Computed values

1. CoNbPtV [Pmmm]: r²SCAN Nb 4d PDOS at E_F (states/eV/Nb atom) 0.69, V 3d PDOS at E_F (states/eV/V atom) 0.90, Co 3d PDOS at E_F (states/eV/Co atom) 0.43, Pt 5d PDOS at E_F (states/eV/Pt atom) 0.20
2. MgPt₂Sc₂Y [P3̄m1]: r²SCAN Y 4d PDOS at E_F (states/eV/Y atom) 1.00, Sc 3d PDOS at E_F (states/eV/Sc atom) 0.73, Pt 5d PDOS at E_F (states/eV/Pt atom) 0.13
3. Pd₂RhY₈ [C2/m]: r²SCAN Y 4d PDOS at E_F (states/eV/Y atom) 0.91, Rh 4d PDOS at E_F (states/eV/Rh atom) 0.25, Pd 4d PDOS at E_F (states/eV/Pd atom) 0.17
4. MnS₅Ta₂ [Cmcm]: r2SCAN+rVV10 Mn 3d PDOS at E_F (states/eV/Mn atom) 0.36, Ta 5d PDOS at E_F (states/eV/Ta atom) 0.32, S 3p PDOS at E_F (states/eV/S atom) 0.067
5. AlIr₂Mn [P4/mmm]: r²SCAN Ir 5d PDOS at E_F (states/eV/Ir atom) 0.53, Mn 3d PDOS at E_F (states/eV/Mn atom) 0.34, Al 3p PDOS at E_F (states/eV/Al atom) 0.10
6. Ir₂SrZn₃ [Cmcm]: r²SCAN Sr 4d PDOS at E_F (states/eV/Sr atom) 0.43, Ir 5d PDOS at E_F (states/eV/Ir atom) 0.85, Zn 3d PDOS at E_F (states/eV/Zn atom) 0.024
7. Cu₂C₂N₃H₂Cl₂ [Imma]: r²SCAN Cu 3d PDOS at E_F (states/eV/Cu atom) 0.21, C 2p PDOS at E_F (states/eV/C atom) 0.005, N 2p PDOS at E_F (states/eV/N atom) 0.011, H 1s PDOS at E_F (states/eV/H atom) 0.00, Cl 3p PDOS at E_F (states/eV/Cl atom) 0.070
8. Ga₂In₂Pt₃ [C2/m]: r²SCAN Pt 5d PDOS at E_F (states/eV/Pt atom) 0.20, In 5s PDOS at E_F (states/eV/In atom) 0.084, In 5p PDOS at E_F (states/eV/In atom) 0.26, Ga 4s PDOS at E_F (states/eV/Ga atom) 0.057, Ga 4p PDOS at E_F (states/eV/Ga atom) 0.25
9. Ag₄Ba₃La [P4/mmm]: r²SCAN Ba 5d PDOS at E_F (states/eV/Ba atom) 1.27, La 5d PDOS at E_F (states/eV/La atom) 1.26, La 4f PDOS at E_F (states/eV/La atom) 0.15, Ag 4d PDOS at E_F (states/eV/Ag atom) 0.050
10. DyInRh [P6̄2m]: r²SCAN Dy 5d PDOS at E_F (states/eV/Dy atom) 0.62, Rh 4d PDOS at E_F (states/eV/Rh atom) 0.42, In 5s PDOS at E_F (states/eV/In atom) 0.038, In 5p PDOS at E_F (states/eV/In atom) 0.54
11. Ca2Rh4GeSb3 [P-4m2]: r²SCAN Ca 3d PDOS at E_F (states/eV/Ca atom) 0.35, Rh 4d PDOS at E_F (states/eV/Rh atom) 0.51, Ge 4s PDOS at E_F (states/eV/Ge atom) 0.035, Ge 4p PDOS at E_F (states/eV/Ge atom) 0.37, Sb 5s PDOS at E_F (states/eV/Sb atom) 0.023, Sb 5p PDOS at E_F (states/eV/Sb atom) 0.37
12. Ti5RhSb2 [I4/mcm]: r²SCAN Ti 3d PDOS at E_F (states/eV/Ti atom) 1.34, Rh 4d PDOS at E_F (states/eV/Rh atom) 0.67, Sb 5s PDOS at E_F (states/eV/Sb atom) 0.010, Sb 5p PDOS at E_F (states/eV/Sb atom) 0.081
13. Y3ZrZn4 [P4/mmm]: r²SCAN Y 4d PDOS at E_F (states/eV/Y atom) 1.26, Zr 4d PDOS at E_F (states/eV/Zr atom) 0.78, Zn 3d PDOS at E_F (states/eV/Zn atom) 0.018
14. La5ZnGe2 [I4/mcm]: r²SCAN La 5d PDOS at E_F (states/eV/La atom) 0.95, La 4f PDOS at E_F (states/eV/La atom) 0.083, Zn 3d PDOS at E_F (states/eV/Zn atom) 0.015, Ge 4s PDOS at E_F (states/eV/Ge atom) 0.013, Ge 4p PDOS at E_F (states/eV/Ge atom) 0.16
15. La₂PtTe [R3m]: r2SCAN+rVV10 La 5d PDOS at E_F (states/eV/La atom) 0.37, La 4f PDOS at E_F (states/eV/La atom) 0.038, Pt 5d PDOS at E_F (states/eV/Pt atom) 0.042, Te 5s PDOS at E_F (states/eV/Te atom) 0.002, Te 5p PDOS at E_F (states/eV/Te atom) 0.059
16. LuPdZn [P6̄2m]: r²SCAN Lu 5d PDOS at E_F (states/eV/Lu atom) 1.12, Lu 4f PDOS at E_F (states/eV/Lu atom) 0.003, Pd 4d PDOS at E_F (states/eV/Pd atom) 0.15, Zn 3d PDOS at E_F (states/eV/Zn atom) 0.008
17. Co₂CuLa [Pmmn]: r²SCAN La 5d PDOS at E_F (states/eV/La atom) 0.50, La 4f PDOS at E_F (states/eV/La atom) 0.054, Co 3d PDOS at E_F (states/eV/Co atom) 0.42, Cu 3d PDOS at E_F (states/eV/Cu atom) 0.11
18. Ca2Ni3PtSb4 [P-4m2]: r²SCAN Ca 3d PDOS at E_F (states/eV/Ca atom) 0.28, Ni 3d PDOS at E_F (states/eV/Ni atom) 0.61, Pt 5d PDOS at E_F (states/eV/Pt atom) 0.39, Sb 5s PDOS at E_F (states/eV/Sb atom) 0.066, Sb 5p PDOS at E_F (states/eV/Sb atom) 0.39
19. YCuIn2 [I4/mmm]: r²SCAN Y 4d PDOS at E_F (states/eV/Y atom) 0.40, Cu 3d PDOS at E_F (states/eV/Cu atom) 0.058, In 5s PDOS at E_F (states/eV/In atom) 0.053, In 5p PDOS at E_F (states/eV/In atom) 0.23
20. As₂GeSe₃Y₆ [C2/m]: r²SCAN Y 4d PDOS at E_F (states/eV/Y atom) 0.46, Ge 4s PDOS at E_F (states/eV/Ge atom) 0.002, Ge 4p PDOS at E_F (states/eV/Ge atom) 0.10, As 4s PDOS at E_F (states/eV/As atom) 0.002, As 4p PDOS at E_F (states/eV/As atom) 0.066, Se 4p PDOS at E_F (states/eV/Se atom) 0.061
21. NbO₃₂Ti₁₅ [P4̄m2]: r2SCAN+U Ti 3d PDOS at E_F (states/eV/Ti atom) 0.27, Nb 4d PDOS at E_F (states/eV/Nb atom) 0.29, O 2p PDOS at E_F (states/eV/O atom) 0.008
22. GaPdPu [P6₃/mmc]: r²SCAN Pu 6d PDOS at E_F (states/eV/Pu atom) 0.27, Pu 5f PDOS at E_F (states/eV/Pu atom) 0.84, Pd 4d PDOS at E_F (states/eV/Pd atom) 0.13, Ga 4s PDOS at E_F (states/eV/Ga atom) 0.032, Ga 4p PDOS at E_F (states/eV/Ga atom) 0.33
23. Y2NiRh3Ge4 [P-4m2]: r²SCAN Y 4d PDOS at E_F (states/eV/Y atom) 0.72, Ni 3d PDOS at E_F (states/eV/Ni atom) 0.56, Rh 4d PDOS at E_F (states/eV/Rh atom) 0.50, Ge 4s PDOS at E_F (states/eV/Ge atom) 0.037, Ge 4p PDOS at E_F (states/eV/Ge atom) 0.37
24. Al₂IrV [P4/mmm]: r²SCAN V 3d PDOS at E_F (states/eV/V atom) 1.67, Ir 5d PDOS at E_F (states/eV/Ir atom) 0.27, Al 3p PDOS at E_F (states/eV/Al atom) 0.18